DFT results

cubic Cs2AgFeCl6 by r2SCAN+U+rVV10 → E_hull 0.0 meV per atom, density 4.03 g/cm3
C6H5ClN6 (Pc) by r2SCAN+rVV10 → E_hull 253 meV per atom, cohesive energy 4.92 eV/atom, density 1.69 g/cm3
CdMnInBr5 (C2/c) by r2SCAN+U+rVV10 → E_hull 72 meV per atom, density 4.46 g/cm3
Y2(CN2)NBr (Cmmm) by r2SCAN → E_hull 0.0 meV per atom, cohesive energy 6.00 eV/atom, density 4.59 g/cm3
Li2Be2O3 (C2/c) by r2SCAN → E_hull 9 meV per atom, cohesive energy 5.30 eV/atom, density 2.62 g/cm3
BaB2O4 (Pbcn) by r2SCAN → E_hull 18 meV per atom, cohesive energy 6.57 eV/atom, density 3.75 g/cm3; vs experimental value: BaB2O4 (β, R3c): density 3.84 g/cm³ (single crystal, at 273 or 293 K)
CuZrI6 (C2) by r2SCAN+rVV10 → E_hull 35 meV per atom, cohesive energy 3.05 eV/atom, density 4.95 g/cm3, formation energy with SOC -0.681 eV/atom
MgAs4 (P4_12_12) by r2SCAN → E_hull 0.0 meV per atom, cohesive energy 2.94 eV/atom, density 4.58 g/cm3; vs experimental value: density 4.62 g/cm³